{"compound": "hexagonal LuRh3B2", "space_group": "P6/mmm", "method": "PBE", "unit-cell volume [Å³]": 78.53, "number of formula units Z": 1}
{"compound": "trigonal PdAuAgSn2", "space_group": "P3m1", "method": "PBEsol", "unit-cell volume [Å³]": 100.5, "number of atoms in the cell": 5}
{"compound": "trigonal TiMo3V2N6", "space_group": "P3m1", "method": "r²SCAN", "unit-cell volume (Z = 1) [Å³]": 114.0, "volume per atom [Å³]": 9.496}
{"compound": "tetragonal Nb5In", "space_group": "P4/mmm", "method": "TM", "unit-cell volume [Å³]": 110.0, "number of atoms in the cell": 6, "volume per atom [Å³]": 18.33}
{"compound": "tetragonal Sc4TiN5", "space_group": "I4/mmm", "method": "PBEsol", "unit-cell volume [Å³]": 214.2, "number of formula units Z": 2}
{"compound": "Cd3Zn2Te5", "space_group": "Imm2", "method": "PBE", "unit-cell volume [Å³]": 668.1, "number of atoms in the cell": 20}
{"compound": "HfGeSi2O8", "space_group": "Pm", "method": "PBEsol", "unit-cell volume (12 atoms) [Å³]": 112.1}
{"compound": "hexagonal Y(NH2)3", "space_group": "P6_3/m", "method": "r²SCAN+D3", "unit-cell volume [Å³]": 225.6, "number of formula units Z": 2, "volume per atom [Å³]": 11.28}
{"compound": "orthorhombic V5MnRu6", "space_group": "Cmmm", "method": "PET-OMat-S (machine-learned potential)", "remark": "not the ground state", "unit-cell volume (24 atoms) [Å³]": 326.0, "volume per atom [Å³]": 13.58}
{"compound": "MgAl2ZrO6", "space_group": "R32", "method": "rigid-ion Morse (force field)", "unit-cell volume (hexagonal axes, 30 atoms) [Å³]": 285.6}
{"compound": "GaBP2", "space_group": "P3m1", "method": "HSE06", "unit-cell volume [Å³]": 126.1, "number of atoms in the cell": 8}
{"compound": "PdSbO4", "space_group": "Cmmm", "method": "r²SCAN", "unit-cell volume (Z = 2) [Å³]": 139.1}
{"compound": "monoclinic Mg48Si34O85(OH)62", "space_group": "Pm", "method": "r²SCAN+D4", "unit-cell volume (Z = 1) [Å³]": 2875}
{"compound": "Li3Nb2S11", "space_group": "C2/c", "method": "PET-OMAD-S (machine-learned potential)", "unit-cell volume [Å³]": 2889, "number of atoms in the cell": 128, "volume per atom [Å³]": 22.57}
{"compound": "orthorhombic WTaIrPt", "space_group": "Pmm2", "method": "PBEsol", "unit-cell volume [Å³]": 61.09, "number of atoms in the cell": 4}
{"compound": "cubic Rb2BiIO6", "space_group": "Fm-3m", "method": "MACE-MPA-0 (machine-learned potential)", "unit-cell volume [Å³]": 637.3, "number of atoms in the cell": 40}
{"compound": "monoclinic CsIn(CO3)2", "space_group": "C2/c", "method": "r²SCAN", "unit-cell volume (40 atoms) [Å³]": 571.2, "volume per atom [Å³]": 14.28}
{"compound": "Mo2ZnC", "space_group": "R3m", "method": "PBEsol", "unit-cell volume (hexagonal axes, Z = 3) [Å³]": 154.7}
{"compound": "InGa2Al2As5", "space_group": "I-4m2", "method": "r²SCAN", "unit-cell volume [Å³]": 477.8, "number of formula units Z": 2, "volume per atom [Å³]": 23.89}
{"compound": "beta-RuP4", "method": "r²SCAN+D3(BJ)-ATM", "unit-cell volume (Z = 3) [Å³]": 231.8}
{"compound": "MnP-type NiSi", "space_group": "Pnma", "method": "PET-OMat-S (machine-learned potential)", "unit-cell volume [Å³]": 96.93, "number of atoms in the cell": 8, "volume per atom [Å³]": 12.12}
{"compound": "tetragonal BaCaTi2O6", "space_group": "P4/mmm", "method": "MACE-MPA-0 (machine-learned potential)", "unit-cell volume [Å³]": 124.2, "number of formula units Z": 1}
{"compound": "tetragonal MgAl2HfO6", "space_group": "P4/mmm", "method": "PET-OMAD-S (machine-learned potential)", "unit-cell volume (Z = 1) [Å³]": 94.76}
{"compound": "trigonal YBiTiO6", "space_group": "P312", "method": "r²SCAN+rVV10", "unit-cell volume [Å³]": 117.2, "number of formula units Z": 1}
{"compound": "tetragonal NbRu5CoAl5", "space_group": "I-4m2", "method": "HSE06", "unit-cell volume [Å³]": 318.4, "number of atoms in the cell": 24}
{"compound": "monoclinic Bi4AsTe3SeBr", "space_group": "Cm", "method": "PBEsol+D3(BJ)", "unit-cell volume [Å³]": 604.0, "number of atoms in the cell": 20}
{"compound": "SC16 GaAs", "method": "rSCAN", "unit-cell volume [Å³]": 339.2, "number of formula units Z": 8}
{"compound": "monoclinic Ba10In12OSe9", "space_group": "Cm", "method": "r²SCAN+rVV10", "unit-cell volume (Z = 2) [Å³]": 2062}
{"compound": "Tl2ZnSnSe4", "space_group": "I-4", "method": "HSEsol", "unit-cell volume [Å³]": 460.6, "number of formula units Z": 2}
{"compound": "orthorhombic Sc2Hf3Co3Cu2Sn2Sb3", "space_group": "Imm2", "method": "r²SCANh", "unit-cell volume [Å³]": 561.0, "number of atoms in the cell": 30}
{"compound": "orthorhombic SrInPb", "space_group": "Pnma", "method": "PBE+D3(BJ)", "unit-cell volume (12 atoms) [Å³]": 382.2}
{"compound": "D019 Mg3Sn", "method": "PBEsol", "unit-cell volume (8 atoms) [Å³]": 176.7}